EAM (force field) predicts that full-Heusler Co$_2$FeAl (uniaxial strain ∥ [111]: +1.5%, transverse dimensions constant) has a lowest zone-centre optic mode frequency (negative when imaginary) of 181.1 1/cm.